Computed values

* AlMn₂Mo (space group Fm-3m, #225), (001)-plane biaxial strain: -3%: PBEsol+DMFT electronic specific heat coefficient 35.208 mJ/(mol K²)
* IrPdF₆ (space group R-3, #148): r²SCAN CV at 50 K 37.6 J/(mol K), CV at 100 K 84.8 J/(mol K), CV at 200 K 140.8 J/(mol K), CV at 298 K 166.4 J/(mol K), CV at 600 K 189.6 J/(mol K), CV at 1000 K 196.0 J/(mol K)
* UCu₂KBr₈ (space group P-1, #2): r²SCAN+U formation energy relative to the convex hull 82 meV atom⁻¹, DOS at EF 0.40 per eV per atom, γ_bare 11.4 mJ/(mol K²), density 4.23 g cm⁻³, density of states at the Fermi level with spin-orbit coupling 0.39 per eV per atom
* Zn₄CuPt₁₅ (space group P4/mmm, #123): r²SCAN formation energy relative to the convex hull 0.0 meV atom⁻¹, E_coh per atom 5.07 eV atom⁻¹, DOS at EF 0.82 per eV per atom, γ_bare 38.6 mJ/(mol K²), density 18.36 g cm⁻³, heat of formation with spin-orbit effects included -0.296 eV atom⁻¹
* holmium gallium garnet (Ho3Ga5O12) (space group Ia-3d, #230): r²SCAN S_vib(50 K) 22 J/(mol K), S_vib(100 K) 88 J/(mol K), S_vib(200 K) 242 J/(mol K), S_vib(298 K) 380 J/(mol K), S_vib(600 K) 678 J/(mol K), S_vib(1000 K) 920 J/(mol K)
* hollandite Cr₄RbO₈: r²SCAN+U formation energy relative to the convex hull 19 meV atom⁻¹, DOS at EF 0.21 per eV per atom, γ_bare 6.4 mJ/(mol K²), density 4.90 g cm⁻³
* Ti₃HfCN₃ (space group Pm-3m, #221): PET-OMAD-S (machine-learned potential) lowest optical phonon frequency at Γ (imaginary shown as negative) 193.5 1/cm, average linear thermal expansion coefficient at 300 K 6.670 ppm/°C, macroscopic Grüneisen parameter at 300 K 1.655, molar heat capacity at constant pressure and 300 K 148.16 J/(mol K), entropy (298.15 K) 127.44 J/(mol K)
* Y₈Si₃PS₄ (space group R-3m, #166): r²SCAN formation energy relative to the convex hull 28 meV atom⁻¹, E_coh per atom 5.62 eV atom⁻¹, DOS at EF 0.18 per eV per atom, γ_bare 6.7 mJ/(mol K²), density 4.29 g cm⁻³
* InPd₅ (space group P-62m, #189): r²SCAN formation energy relative to the convex hull 12 meV atom⁻¹, E_coh per atom 4.15 eV atom⁻¹, DOS at EF 0.68 per eV per atom, γ_bare 9.54 mJ/(mol K²), density 11.46 g cm⁻³
* NiScBN (space group P4/nmm, #129): r²SCAN formation energy relative to the convex hull 23 meV atom⁻¹, E_coh per atom 6.14 eV atom⁻¹, DOS at EF 0.36 per eV per atom, γ_bare 3.40 mJ/(mol K²), density 5.32 g cm⁻³
* SnAl₂InSe₆ (space group C2/c, #15): r²SCAN+rVV10 formation energy relative to the convex hull 81 meV atom⁻¹, E_coh per atom 3.69 eV atom⁻¹, DOS at EF 0.22 per eV per atom, γ_bare 5.2 mJ/(mol K²), density 4.98 g cm⁻³, heat of formation with spin-orbit effects included -0.705 eV atom⁻¹
* Pt-doped Fe₃Ga (Pt on 7/15 Fe sites): r²SCAN (remark: it fails the test of stability) relative volume of formation -7.17 %, formation enthalpy -0.3442 eV/atom, energy relative to competing phases 0.0619 eV/atom
* ZnCo₂Hf (space group Fm-3m, #225): r²SCAN formation energy relative to the convex hull 0.0 meV atom⁻¹, E_coh per atom 4.57 eV atom⁻¹, DOS at EF 0.43 per eV per atom, γ_bare 4.00 mJ/(mol K²), density 11.07 g cm⁻³, heat of formation with spin-orbit effects included -0.256 eV atom⁻¹
* Mg₄ScY (space group Immm, #71): r²SCAN formation energy relative to the convex hull 45 meV atom⁻¹, E_coh per atom 2.53 eV atom⁻¹, DOS at EF 0.78 per eV per atom, γ_bare 11.04 mJ/(mol K²), density 2.57 g cm⁻³
* Mg2HgSe3 (space group Cc): r²SCAN+rVV10 S_vib(50 K) 44.4 J/(mol K), S_vib(100 K) 96.0 J/(mol K), S_vib(200 K) 175.8 J/(mol K), S_vib(298 K) 229.8 J/(mol K), S_vib(600 K) 330.6 J/(mol K), S_vib(1000 K) 406.2 J/(mol K)
* InB₂N₂P (space group I-4m2, #119): GGA-PBEsol lowest optical phonon frequency at Γ (imaginary shown as negative) 158.0 1/cm, average linear thermal expansion coefficient at 300 K 6.465 ppm/°C, linear thermal expansivity normal to the c-axis at 300 K 9.431 ppm/°C, linear thermal expansivity along c at 300 K 0.534 ppm/°C, macroscopic Grüneisen parameter at 300 K 1.425, molar heat capacity at constant pressure and 300 K 98.82 J/(mol K)